| Crystal | Symmetry | Theory | CIELAB lightness L* | Redness (a*) | CIELAB yellow-blue coordinate b* | CIELAB chroma C* |
|---|---|---|---|---|---|---|
| SrPd | Cmcm | r2SCAN | 72 | 1 | 1 | 2 |
| TlSc | #123 | r2SCAN | 78 | -1 | 1 | 2 |
| MgLaCa₂ | #99 | r2SCAN | 83 | 2 | 5 | 6 |
| SnGaS₃ | #4 | r2SCAN+rVV10 | 61 | -4 | -1 | 4 |